Computed values

PBEsol predicts that SrGaSn₃ in No. 107 has a lowest Γ-point phonon frequency excluding acoustic modes (imaginary reported as negative) of 40.39 cm-1.